DFT results

According to PET-OMat-S (machine-learned potential), TaWN2 (space group P-6m2, No. 187) has a unit cell volume of 42.77 Å³ and a number of formula units Z of 1.
According to PET-OMat-S (machine-learned potential), In2GaP2As (space group P3m1, No. 156) has a unit cell volume of 307.2 Å³ and a number of formula units Z of 2.
At the r2SCAN level, NbAu8 (space group I4/mmm, No. 139) shows a unit cell volume of 317.7 Å³ and a number of formula units Z of 2.
At the r2SCAN level, EuLuCuS3 (space group Cmcm, No. 63) shows a unit cell volume (Z = 4) of 492.7 Å³.
According to r2SCAN+U, Mg4Ni2PtO8 (space group I4/mmm, No. 139) has a unit cell volume (Z = 2) of 301.8 Å³.
According to PBEsol, K2MnGeF6 (space group R-3, No. 148) has a unit cell volume (hexagonal axes) of 461.5 Å³ and a number of formula units Z of 3.
At the SCAN+rVV10 level, TiPt3 (space group I4/mmm) shows a unit cell volume of 116.6 Å³, a number of atoms in the cell of 8 and a volume per atom of 14.58 Å³.
At the HSE12s level, Sr4GeS5 (space group I4, No. 79) shows a unit cell volume of 528.5 Å³ and a number of atoms in the cell of 20.
At the r2SCAN level, Cs2TlBiF6 (space group Fm-3m) shows a unit cell volume (40 atoms) of 939.6 Å³.
At the r2SCAN level, Mg14CoBi (space group P-6m2, No. 187) shows a unit cell volume of 350.2 Å³ and a number of atoms in the cell of 16.
At the PBEsol level, Ti2SiGe (space group Pmmm, No. 47) shows a unit cell volume of 59.43 Å³ and a number of formula units Z of 1.
At the r2SCAN+rVV10 level, La6ZnSb15 (space group Imm2, No. 44) shows a unit cell volume of 1316 Å³ and a number of atoms in the cell of 44.
According to r2SCAN, Li3ReH8 (space group Cm, No. 8) has a unit cell volume (Z = 2) of 198.0 Å³ and a volume per atom of 8.250 Å³.
At the r2SCAN level, HfTi3C2N2 (space group R-3m, No. 166) shows a unit cell volume (hexagonal axes) of 249.7 Å³, a number of formula units Z of 3 and a volume per atom of 10.40 Å³.
According to PBE, SmPO4 (space group P21/c) has a unit cell volume of 293.8 Å³, a number of formula units Z of 4 and a volume per atom of 12.24 Å³.
At the r2SCAN level, SrZnAl (space group Pnma, No. 62) shows a unit cell volume of 290.6 Å³ and a number of atoms in the cell of 12.
According to optB88-vdW, Sc2SbS (space group Pmmn, No. 59) has a unit cell volume (8 atoms) of 175.9 Å³.
According to PET-OMAD-S (machine-learned potential), α-Si3N4 has a unit cell volume of 295.1 Å³ and a number of atoms in the cell of 28.
According to r2SCAN, GaSc2B3Sb6 (space group P3m1) has a unit cell volume of 276.6 Å³ and a number of formula units Z of 1.
At the MACE-MPA-0 (machine-learned potential) level, CsCdI2Br (space group Pmm2, No. 25) shows a unit cell volume (5 atoms) of 205.9 Å³.
At the r2SCAN level, h-ZrRuAs shows a unit cell volume of 147.7 Å³ and a number of atoms in the cell of 9.
According to PBEsol, Zr2FePtAs2 (space group I-42d, No. 122) has a unit cell volume of 424.8 Å³ and a number of atoms in the cell of 24.
According to HSE06+D3, MoW3S12 (space group P4, No. 75) has a unit cell volume of 385.8 Å³ and a number of formula units Z of 1.
According to MACE-MPA-0 (machine-learned potential), Cs2TcBr6 (space group Fm-3m, No. 225) has a unit cell volume (36 atoms) of 1351 Å³.
According to r2SCAN, MgHg2STe2 (space group P3m1, No. 156) has a unit cell volume (Z = 1) of 186.9 Å³.
According to PBE, orthorhombic ZnGeN2 (space group Pna21) has a unit cell volume (16 atoms) of 187.8 Å³ and a volume per atom of 11.74 Å³.
At the PBEsol level, HfGeO4 (space group Cmmm) shows a unit cell volume of 132.8 Å³ and a number of formula units Z of 2.
According to PBEsol, Co4ZnGaN2 (space group P-6m2) has a unit cell volume (Z = 1) of 79.40 Å³ and a volume per atom of 9.926 Å³.
At the PBEsol level, Ho2O2Te (space group P-3m1, No. 164) shows a unit cell volume (5 atoms) of 92.73 Å³.
At the r2SCAN+D3(BJ) level, Sb4Se2S3 (space group C2/c, No. 15) shows a unit cell volume of 1080 Å³ and a number of formula units Z of 4.
According to r2SCAN, Pa2C2O (space group P-3m1, No. 164) has a unit cell volume of 73.85 Å³ and a number of atoms in the cell of 5.
According to r2SCAN, CdSr2MnO5 (space group Immm, No. 71) (remark: not the ground state) has a unit cell volume of 243.0 Å³ and a number of atoms in the cell of 18.